DFT results

CsBrI2 (R-3m) by r²SCAN => unit cell volume (hexagonal axes, Z = 3) 554.3 Å³
Ba1 Ga2 La1 O6 (Fm$\bar{3}$m, #225) by PBEsol => unit cell volume 482.0 Å³, number of formula units Z 4
As2 Ca2 Ra1 (P$\bar{3}$m1, #164) by r²SCAN => unit cell volume 171.3 Å³, number of formula units Z 1
ordered Zn$_{0.625}$Hg$_{0.375}$S (P3m1, #156) by PBEsol => unit cell volume 341.8 Å³, number of atoms in the cell 16, volume per atom 21.36 Å³
ordered Ga$_{0.2}$Al$_{0.8}$P (I$\bar{4}$m2, #119) by GFN1-xTB (tight binding) => unit cell volume 432.6 Å³, number of atoms in the cell 20
Fe1 Li5 O4 (Aea2, #41) by PBE => unit cell volume (Z = 4) 392.8 Å³, volume per atom 9.820 Å³
Y2CoBiAs (P63/mmc) by PBE => unit cell volume 231.7 Å³, number of atoms in the cell 10
Cd3 S2 Se1 (P3m1, #156) by PBE => unit cell volume (Z = 1) 163.7 Å³
Cd2 Co1 Ni1 (P4/mmm, #123) by PBEsol => unit cell volume (Z = 1) 57.78 Å³, volume per atom 14.44 Å³
AgCuCl2 (P-4m2) by PBE+D3(BJ) => unit cell volume 77.87 Å³, number of atoms in the cell 4
NaCd2InSe2S2 (Fmm2) by ωB97X => unit cell volume (32 atoms) 888.1 Å³
chalcopyrite TlCuSe$_{2}$ by LDA => unit cell volume 388.0 Å³, number of formula units Z 4, volume per atom 24.25 Å³
Cr3 V5 (R32, #155) by r²SCAN => unit cell volume (hexagonal axes) 304.5 Å³, number of formula units Z 3
Ba2Se2S (I41md) by r²SCAN+rVV10 => unit cell volume (20 atoms) 596.0 Å³
anti-CdI2-type dititanium oxide by PET-MAD-S 1.6 (machine-learned potential) => unit cell volume 36.45 Å³, number of formula units Z 1
SnSi2 (I-4m2) by GFN1-xTB (tight binding) => unit cell volume 301.7 Å³, number of formula units Z 4
RbPbCl3 (Pnma) by r²SCAN+rVV10 => unit cell volume 593.0 Å³, number of atoms in the cell 20
As1 W1 (I4$_{1}$md, #109) by PET-OMAD-S (machine-learned potential) => unit cell volume 127.8 Å³, number of atoms in the cell 8
Ag2 Ge1 Pb1 S4 (Ama2, #40) by r²SCAN => unit cell volume 729.3 Å³, number of atoms in the cell 32
As3 La2 Rh4 Sc1 (P$\bar{4}$m2, #115) by r²SCAN => unit cell volume 189.4 Å³, number of atoms in the cell 10
InGa3As4 (P3m1) by PET-OMat-S (machine-learned potential) => unit cell volume 202.3 Å³, number of formula units Z 1
Be1 Rb2 Sn1 Te4 (C2/c, #15) by r²SCAN+rVV10 => unit cell volume (64 atoms) 2335 Å³, volume per atom 36.48 Å³
chalcopyrite copper gallium diselenide (I$\bar{4}$2d, #122) by PBEsol+D3 => unit cell volume 344.2 Å³, number of formula units Z 4
Ge2 Pb1 Si1 (Pmm2, #25) by AM05 => unit cell volume (Z = 1) 107.0 Å³
Pd1 Sc3 Sn2 (P4/mmm, #123) by SevenNet-l3i5 (machine-learned potential) => unit cell volume 129.0 Å³, number of formula units Z 1
Co4 Cu2 Ni1 (R$\bar{3}$m, #166) by PBEsol => unit cell volume (hexagonal axes) 223.3 Å³, number of formula units Z 3
Hg1 In1 P1 S1 (R3m, #160) by PBEsol => unit cell volume (hexagonal axes, Z = 3) 304.9 Å³
YAg2Al (Fm-3m) by PBEsol => unit cell volume 306.1 Å³, number of atoms in the cell 16
Mo2 S1 Se2 Te1 (P3m1, #156) by r²SCAN+rVV10 => unit cell volume 253.1 Å³, number of formula units Z 2
zinc-blende SiSn by LDA => unit cell volume 214.0 Å³, number of formula units Z 4
ordered PbS$_{0.4}$Se$_{0.6}$ (C2/m, #12) by SevenNet-l3i5 (machine-learned potential) => unit cell volume (20 atoms) 577.3 Å³
B4 Sr1 Ti1 (Cmmm, #65) by PBEsol => unit cell volume (Z = 2) 128.1 Å³